{"formula": "TiMgLa₂O₆", "sg": "P2₁/c, no. 14", "case": "electron carriers", "xc": "r2SCAN + SOC", "maximum PF/τ at 300 K [×10¹⁰ W/(m K² s)]": 11, "maximum PF/τ at 600 K [×10¹⁰ W/(m K² s)]": 18, "maximum PF/τ at 900 K [×10¹⁰ W/(m K² s)]": 18}
{"formula": "Ni₃Zn₂O₈", "sg": "C2/m, no. 12", "case": "hole transport", "xc": "r2SCAN+U + SOC", "remark": "The undoped crystal's own electrons and holes change the coefficient by 10 μV/K or more up to 10¹⁹ per cm³ at 900 K, and the second set's often at heavier doping and lower temperature too. Those values hang on the gap, and on giving electrons and holes the same relaxation time. HSE06 gives these bands a gap of 2.32 eV", "maximum PF/τ at 300 K [×10¹⁰ W/(m K² s)]": 13, "maximum PF/τ at 600 K [×10¹⁰ W/(m K² s)]": 21, "maximum PF/τ at 900 K [×10¹⁰ W/(m K² s)]": 24}
{"formula": "orthorhombic perovskite MgNaH₃", "case": "hole transport", "xc": "HSE06 + SOC", "maximum PF/τ at 300 K [×10¹⁰ W/(m K² s)]": 14, "maximum PF/τ at 600 K [×10¹⁰ W/(m K² s)]": 38, "maximum PF/τ at 900 K [×10¹⁰ W/(m K² s)]": 60}
{"formula": "GaZnAgSe₃", "sg": "Cm, no. 8", "case": "electron carriers", "xc": "r2SCAN + SOC", "remark": "The undoped crystal's own electrons and holes change the coefficient by 10 μV/K or more up to 10¹⁸ per cm³ at 900 K, and the second set's often at heavier doping and lower temperature too. Those values hang on the gap, and on giving electrons and holes the same relaxation time. r2SCAN usually makes a gap too narrow. HSE06 gives these bands a gap of 1.14 eV", "maximum PF/τ at 300 K [×10¹⁰ W/(m K² s)]": 1.3, "maximum PF/τ at 600 K [×10¹⁰ W/(m K² s)]": 3.5, "maximum PF/τ at 900 K [×10¹⁰ W/(m K² s)]": 7.0}
{"formula": "NiTa₂Se₇", "sg": "C2/m, no. 12", "case": "hole transport", "xc": "HSE06 + SOC", "maximum PF/τ at 300 K [×10¹⁰ W/(m K² s)]": 3.3, "maximum PF/τ at 600 K [×10¹⁰ W/(m K² s)]": 6.4, "maximum PF/τ at 900 K [×10¹⁰ W/(m K² s)]": 8.6}
{"formula": "IrSbS₄", "sg": "C2/m, no. 12", "case": "electron carriers", "xc": "r2SCAN + SOC", "remark": "The undoped crystal's own electrons and holes change the coefficient by 10 μV/K or more up to 10¹⁸ per cm³ at 900 K, and the second set's often at heavier doping and lower temperature too. Those values hang on the gap, and on giving electrons and holes the same relaxation time. r2SCAN usually makes a gap too narrow. HSE06 gives these bands a gap of 1.78 eV", "highest power factor normalised by the relaxation time at 300 K with a Seebeck coefficient of magnitude no less than 100 microvolts per K [×10¹⁰ W/(m K² s)]": 14}
{"formula": "half-Heusler NiErSb", "case": "hole transport", "xc": "r2SCAN + SOC", "remark": "The undoped crystal's own electrons and holes change the coefficient by 10 μV/K or more up to 10¹⁹ per cm³ at 600 K and up to 10²⁰ at 900 K, and the second set's often at heavier doping and lower temperature too. Those values hang on the gap, and on giving electrons and holes the same relaxation time. In the DFT code and without spin-orbit coupling, HSE06 gives these bands a gap of 0.42 eV", "maximum PF/τ at 300 K [×10¹⁰ W/(m K² s)]": 9.9, "maximum PF/τ at 600 K [×10¹⁰ W/(m K² s)]": 28, "maximum PF/τ at 900 K [×10¹⁰ W/(m K² s)]": 48}
{"formula": "MgCdTeSe", "sg": "I212121", "case": "holes", "xc": "r2SCAN + SOC", "highest power factor normalised by the relaxation time at 300 K with a Seebeck coefficient of magnitude no less than 100 microvolts per K [×10¹⁰ W/(m K² s)]": 7.8}
{"formula": "Ti₂CaO₅", "sg": "C2, no. 5", "case": "hole transport", "xc": "HSE06 + SOC", "remark": "The holes are so heavy that they may hop rather than move in bands, which the calculation assumes", "maximum PF/τ at 300 K [×10¹⁰ W/(m K² s)]": 6.3, "maximum PF/τ at 600 K [×10¹⁰ W/(m K² s)]": 9.5, "maximum PF/τ at 900 K [×10¹⁰ W/(m K² s)]": 11}
{"formula": "AgYSrS₃", "sg": "C2/m, no. 12", "case": "electron carriers", "xc": "HSE06 + SOC", "maximum PF/τ at 300 K [×10¹⁰ W/(m K² s)]": 3.2, "maximum PF/τ at 600 K [×10¹⁰ W/(m K² s)]": 9.0, "maximum PF/τ at 900 K [×10¹⁰ W/(m K² s)]": 16}
{"formula": "Ba₃Te₂S", "sg": "P3̄m1, no. 164", "case": "hole transport", "xc": "HSE06 + SOC", "maximum PF/τ at 300 K [×10¹⁰ W/(m K² s)]": 2.9, "maximum PF/τ at 600 K [×10¹⁰ W/(m K² s)]": 11, "maximum PF/τ at 900 K [×10¹⁰ W/(m K² s)]": 22}
{"formula": "GaCa₃N₃", "sg": "P6₃/m, no. 176", "case": "hole transport", "xc": "r2SCAN + SOC", "remark": "The undoped crystal's own electrons and holes change the coefficient by 10 μV/K or more up to 10¹⁸ per cm³ at 900 K, and the second set's often at heavier doping and lower temperature too. Those values hang on the gap, and on giving electrons and holes the same relaxation time. r2SCAN usually makes a gap too narrow. HSE06 gives these bands a gap of 1.86 eV", "maximum PF/τ at 300 K [×10¹⁰ W/(m K² s)]": 17, "maximum PF/τ at 600 K [×10¹⁰ W/(m K² s)]": 30, "maximum PF/τ at 900 K [×10¹⁰ W/(m K² s)]": 38}
{"formula": "RbSbO₂", "sg": "C2/c, no. 15", "case": "electron carriers", "xc": "HSE06 + SOC", "maximum PF/τ at 300 K [×10¹⁰ W/(m K² s)]": 4.6, "maximum PF/τ at 600 K [×10¹⁰ W/(m K² s)]": 12, "maximum PF/τ at 900 K [×10¹⁰ W/(m K² s)]": 22}
{"formula": "NaCl-type TbSb", "case": "hole transport", "xc": "r2SCAN + SOC", "remark": "The undoped crystal's own electrons and holes change the coefficient by 10 μV/K or more up to 10²¹ per cm³ at 300 K, up to 10²¹ at 600 K and up to 10²¹ at 900 K, and the second set's often at heavier doping and lower temperature too. Those values, of which some even have their sign reversed, hang on the overlap, and on giving electrons and holes the same relaxation time. r2SCAN can close a real gap. In the DFT code and without spin-orbit coupling, HSE06 gives these bands no gap", "maximum PF/τ at 300 K [×10¹⁰ W/(m K² s)]": 0.094, "maximum PF/τ at 600 K [×10¹⁰ W/(m K² s)]": 0.49, "maximum PF/τ at 900 K [×10¹⁰ W/(m K² s)]": 1.4}
{"formula": "WScN₃", "sg": "R3c, no. 161", "case": "hole transport", "xc": "r2SCAN + SOC", "maximum PF/τ at 300 K [×10¹⁰ W/(m K² s)]": 56, "maximum PF/τ at 600 K [×10¹⁰ W/(m K² s)]": 75, "maximum PF/τ at 900 K [×10¹⁰ W/(m K² s)]": 74}
{"formula": "Sr3Te2S", "sg": "P-3m1", "case": "holes", "xc": "r2SCAN + SOC", "maximum PF/τ at 300 K [×10¹⁰ W/(m K² s)]": 2.8, "maximum PF/τ at 600 K [×10¹⁰ W/(m K² s)]": 7.4, "maximum PF/τ at 900 K [×10¹⁰ W/(m K² s)]": 14}